Computed values

monoclinic Ca<sub>2</sub>Ni<sub>3</sub>O<sub>8</sub> (space group C2/m) by r²SCAN+rVV10 => cell volume 284.4 Å³, number of formula units Z 2
monoclinic Sr<sub>2</sub>Mo<sub>2</sub>O<sub>5</sub> (space group C2/m) by r²SCAN => unit-cell volume 1945 Å³, number of formula units Z 16
Cs2CdPH (space group P21/m) by r²SCAN+rVV10 => cell volume 318.8 Å³, number of atoms in the cell 10
orthorhombic LaPdAs (space group Cmcm) by HSE => unit cell volume 267.2 Å³, number of formula units Z 4, volume per atom 22.27 Å³
R8 Ge (space group R-3) by Tersoff (force field) (remark: doubtful: it relaxed to a cell whose proportions differ from the given one's by over 8%) => cell volume (hexagonal axes) 496.1 Å³, number of atoms in the cell 24
tetragonal Al<sub>4</sub>NP<sub>2</sub>Bi (space group P-4m2) by LAK => unit cell volume (Z = 1) 159.9 Å³
orthorhombic Mg<sub>2</sub>NbO<sub>4</sub> (space group Imma) by MACE-MPA-0 (machine-learned potential) => unit-cell volume 327.4 Å³, number of atoms in the cell 28, volume per atom 11.69 Å³
hexagonal AcCdTl (space group P-62m) by GGA-PBE => cell volume 282.0 Å³, number of atoms in the cell 9
orthorhombic SrMnO<sub>2</sub> (space group Pmmn) by r²SCAN+U => volume of the conventional unit cell (8 atoms) 113.8 Å³, volume per atom 14.23 Å³
tetragonal Li<sub>2</sub>CuAlAs<sub>2</sub> (space group P-4m2) by r²SCAN => volume of the conventional unit cell 99.18 Å³, number of atoms in the cell 6, volume per atom 16.53 Å³
orthorhombic Cd<sub>2</sub>Hg<sub>2</sub>ZnS<sub>5</sub> (space group Imm2) by Stillinger-Weber (force field) => cell volume V (20 atoms) 476.6 Å³, volume per atom 23.83 Å³
Cu2ScAlS4 (space group I-42m) by PET-OMat-S (machine-learned potential) => unit cell volume (Z = 2) 317.6 Å³, volume per atom 19.85 Å³
rhombohedral Sn<sub>3</sub>Ge<sub>12</sub>Si (space group R3m) by r²SCAN => unit cell volume (hexagonal axes, 48 atoms) 1195 Å³, volume per atom 24.90 Å³
monoclinic Cs<sub>2</sub>MgGeTe<sub>2</sub>Se<sub>2</sub> (space group C2/c) by HSE06+D3 => unit cell volume 2267 Å³, number of formula units Z 8
CaAu3Ta6Nb5O30 (space group R3) by r²SCAN => unit cell volume (hexagonal axes) 1674 Å³, number of formula units Z 3
Hg6S2Se3Te (space group P3m1) by GGA-PBEsol => cell volume V (12 atoms) 344.7 Å³, volume per atom 28.72 Å³
Ni3B (space group Pnma) by r²SCAN => unit cell volume (16 atoms) 146.4 Å³, volume per atom 9.150 Å³
rhombohedral HgSiF<sub>6</sub> (space group R-3) by PET-MAD-S 1.6 (machine-learned potential) => volume of the conventional unit cell (hexagonal axes) 300.4 Å³, number of atoms in the cell 24, volume per atom 12.52 Å³
tetragonal ZnTi<sub>4</sub>In<sub>5</sub> (space group P4/mmm) by vdW-DF3-opt2 => volume of the unit cell 190.1 Å³, number of atoms in the cell 10
orthorhombic NiSeO<sub>3</sub> (space group Pnma) by MACE-MPA-0 (machine-learned potential) (remark: not the ground state) => cell volume 230.9 Å³, number of atoms in the cell 20
triclinic NaZn<sub>2</sub>AlSe<sub>4</sub> (space group P1) by GGA-PBEsol => conventional cell volume (Z = 2) 387.6 Å³
orthorhombic NaYIr<sub>5</sub>Au<sub>5</sub> (space group Cmm2) by PET-MAD-S 1.6 (machine-learned potential) => unit cell volume (Z = 2) 448.0 Å³, volume per atom 18.67 Å³
monoclinic HfZr<sub>2</sub>Se<sub>3</sub>Te<sub>3</sub> (space group Cm) by r²SCAN+D3(BJ) => unit-cell volume 511.5 Å³, number of atoms in the cell 18
tetragonal TaPd<sub>6</sub>Zn (space group P4/mmm) by PET-MAD-S 1.6 (machine-learned potential) => unit-cell volume (Z = 1) 119.4 Å³